[r2SCAN meta-GGA] K2RhH2F8 (P21/c): hole effective density of states (Nv) at 300 K = 8.6e+20 cm^-3, E(VB) − E(VB−1) in the spin channel of the valence-band maximum = 0.00 eV, depth of the opposite-spin valence-band top below the VBM = 0.29 eV
[r²SCAN+U] NaCeTiO4 (P4/nmm): hole effective density of states (Nv) at 300 K = 1.1e+20 cm^-3, E(VB) − E(VB−1) in the spin channel of the valence-band maximum = 0.05 eV, depth of the opposite-spin valence-band top below the VBM = 2.91 eV
[r²SCAN+U+rVV10] hohmannite (Fe2O(SO4)2·8H2O) (#2): hole effective density of states (Nv) at 300 K = 8.3e+20 cm^-3, E(VB) − E(VB−1) in the spin channel of the valence-band maximum = 0.00 eV, depth of the opposite-spin valence-band top below the VBM = 0.05 eV
[r²SCAN+rVV10] RbAmGeS4 (#4): hole effective density of states (Nv) at 300 K = 3.6e+20 cm^-3, E(VB) − E(VB−1) in the spin channel of the valence-band maximum = 0.02 eV, depth of the opposite-spin valence-band top below the VBM = 0.60 eV
[r²SCAN+U] LiAg2MnCl6 (#1): hole effective density of states (Nv) at 300 K = 3.8e+20 cm^-3, E(VB) − E(VB−1) in the spin channel of the valence-band maximum = 0.03 eV, depth of the opposite-spin valence-band top below the VBM = 0.11 eV
[r2SCAN meta-GGA] Li7PuO6 (#146): hole effective density of states (Nv) at 300 K = 8.7e+20 cm^-3, E(VB) − E(VB−1) in the spin channel of the valence-band maximum = 0.03 eV, depth of the opposite-spin valence-band top below the VBM = 1.08 eV
[r²SCAN+U] CaUSi2O7 (C2): hole effective density of states (Nv) at 300 K = 1.5e+21 cm^-3, E(VB) − E(VB−1) in the spin channel of the valence-band maximum = 0.00 eV, depth of the opposite-spin valence-band top below the VBM = 2.22 eV
[r2SCAN meta-GGA] Na2InPuF8 (#47): hole effective density of states (Nv) at 300 K = 1.9e+21 cm^-3, E(VB) − E(VB−1) in the spin channel of the valence-band maximum = 0.00 eV